Q: What does DD-r2SCANH with spin-orbit coupling give for Ag2GeWO6 (space group R3, #146)?
A: The DD-r2SCANH minimum direct gap minus fundamental gap is 0.21 eV.